{"formula": "AuICl2", "sg": "C2/m", "xc": "r2SCAN+D4", "total spin moment per formula unit [μB]": 0.00}
{"formula": "Fe-Ni compound Fe₃Ni", "sg": "P2/m, no. 10", "xc": "WC", "total spin moment per formula unit [μB]": 7.98}
{"formula": "Sr8Cu16O15S", "sg": "Fmm2", "xc": "HSE06", "total spin moment per formula unit [μB]": 0.00}
{"formula": "Ni2AuAg", "sg": "P2/m", "xc": "PBEsol", "remark": "another spin order may be lower", "total spin moment per formula unit [μB]": 0.78}
{"formula": "vanadium tungsten titanium oxide VWTi₂O₈", "sg": "Pmmm, no. 47", "xc": "PBEsol", "remark": "another spin order may be lower", "total spin moment per formula unit [μB]": 1.44}
{"formula": "caesium tellurite", "sg": "P3̄, no. 147", "xc": "r2SCANh", "total spin moment per formula unit [μB]": 0.00}
{"formula": "barium rhodium carbide BaRh₂C", "sg": "P4/mmm, no. 123", "xc": "r2SCAN", "total spin moment per formula unit [μB]": 0.00}
{"formula": "TiV3Mo8", "sg": "P-4m2", "xc": "r2SCAN", "remark": "another spin order may be lower", "total spin moment per formula unit [μB]": 2.56}